First-principles data

Within r2SCAN meta-GGA, B2 AlDy is found to have a volume of the unit cell (2 atoms) of 46.02 Å³.
Within SCAN+rVV10, In2Ni3Ge (space group P6/mmm) is found to have a volume of the unit cell (Z = 1) of 94.13 Å³ and a volume per atom of 15.69 Å³.
AlFeCo2 (space group P4/mmm) was studied in r2SCAN meta-GGA, where its volume of the unit cell equals 45.64 Å³, its number of atoms in the cell equals 4 and its volume per atom equals 11.41 Å³.
Bi2Ba4O (space group I4mm) was studied in r2SCAN+rVV10, where its volume of the unit cell equals 520.1 Å³ and its number of formula units Z equals 2.
Within r2SCAN meta-GGA, ErUC2 (space group R-3m) is found to have a volume of the unit cell (hexagonal axes) of 189.0 Å³ and a number of formula units Z of 3.
Within PBE+D3, 3C-AlN is found to have a volume of the unit cell (Z = 4) of 84.34 Å³ and a volume per atom of 10.54 Å³.
Yb2Te5O13 (space group P-1) was studied in r2SCAN+rVV10, where its volume of the unit cell equals 590.0 Å³, its number of atoms in the cell equals 40 and its volume per atom equals 14.75 Å³.
Al2CuTe3I (space group Cm) was studied in r2SCAN+rVV10, where its volume of the unit cell (Z = 2) equals 427.6 Å³.
RuSe2 (space group P-3m1) was studied in DFT-LDA, where its volume of the unit cell (3 atoms) equals 56.07 Å³.
PdTi3O (space group Pm-3m) was studied in r2SCAN meta-GGA, where its volume of the unit cell equals 68.05 Å³, its number of atoms in the cell equals 5 and its volume per atom equals 13.61 Å³.
Within BLYP, CdI2-type GeI2 (space group P-3m1) (remark: it relaxed far from the starting structure) is found to have a volume of the unit cell (Z = 1) of 219.3 Å³ and a volume per atom of 73.09 Å³.
Li4Co3O7 (space group Cm) was studied in r2SCAN+U, where its volume of the unit cell equals 222.0 Å³ and its number of formula units Z equals 2.